* BaSi2O5 in C2/c, holes: HSE06 with spin–orbit coupling (remark: The holes are so heavy that they may hop rather than move in bands, which the calculation assumes) thermopower S with 1e+18 carriers/cm³ at 900 K 823 μV/K, thermopower S with 1e+19 carriers/cm³ at 900 K 625 μV/K, thermopower S with 1e+20 carriers/cm³ at 900 K 427 μV/K, thermopower S with 1e+21 carriers/cm³ at 900 K 235 μV/K
* CoNi2RhIr in P21/m: r2SCAN volume 12 Å3/atom
* MgCoP2O7 in P21/c: r²SCAN+U mean Mg Bader volume 5.0 Å3, mean Co Bader volume 9.7 Å3, mean P Bader volume 2.7 Å3, mean O Bader volume 14.4 Å3
* non-crystalline Te40As38Ge22: r²SCAN+rVV10 (remark: a learned potential made the glass) dens. 5.195 g cm⁻³, modulus of elasticity in tension 22.592 GPa, mean coordination number 2.840, bond length averaged over all bonds 2.588 Å, energy of formation 0.083 eV per atom
* Cu3TiS4 in P-43m, no. 215: r2SCAN stiffness coefficient c11 82.9 GPa, stiffness coefficient c12 16.7 GPa, stiffness coefficient c44 9.6 GPa
* Eu6Ag16C in Im-3m: PBE+U formation energy per atom -0.2 eV per atom
* Rh(111) with a HfC(100) overlayer, coincidence cell 2: r²SCAN+rVV10 interface separation energy 3.67 J/m², minimum distance across the interface d_min 2.07 Å, Φ(HfC) − Φ(Rh) -0.928 eV
* CaAl2Ge2 in P-3m1: HSE06 with spin–orbit coupling intrinsic a-axis conductivity normalised by the relaxation time τ at 300 K 11 ×10¹⁸ per Ω m s, intrinsic a-axis conductivity normalised by the relaxation time τ at 600 K 17 ×10¹⁸ per Ω m s, intrinsic a-axis conductivity normalised by the relaxation time τ at 900 K 25 ×10¹⁸ per Ω m s, intrinsic c-axis conductivity per unit relaxation time (σ_c/τ) at T = 300 K 3.9 ×10¹⁸ per Ω m s, intrinsic c-axis conductivity per unit relaxation time (σ_c/τ) at T = 600 K 6.4 ×10¹⁸ per Ω m s, intrinsic c-axis conductivity per unit relaxation time (σ_c/τ) at T = 900 K 10 ×10¹⁸ per Ω m s
* Fe3Cd in Pm-3n, no. 223: PBEsol+SOC net magnetization 1.9 μ_B/atom
* Cs2Mo3O(PO4)(P2O7)2 in P2_1/m, no. 11: HSE06 theoretical E_gap 1.2 eV
* RbTlUBr6 in P-31c, no. 163: r²SCAN+U n(U 5f) per atom summed over filled states 2.8, U 5f-band center vs. VBM (occupied states) -0.76 eV, n(Br 4p) per atom summed over filled states 5.3, Br 4p-band center vs. VBM (occupied states) -1.84 eV
* SrCu6Ga6 in Immm: r2SCAN L* (CIELAB colour) 86, redness (a*) -1, colour coordinate b* 2, CIE 1976 a,b chroma 2